Calculated properties

compound & functional & remark & Cahill-Pohl minimum thermal conductivity at 300 K [W/(m K)] & Cahill-Pohl minimum thermal conductivity at high temperature [W/(m K)] & longitudinal speed of sound [km/s] & transverse speed of sound [km/s] \\
\hline
amorphous silicon phosphorus oxide (Si$_{0.74}$P$_{0.26}$O$_{2.13}$) & r2SCAN+rVV10 & a learned potential made the glass; the cells have voids & 1.0 & 1.1 & 5.60 & 3.30 \\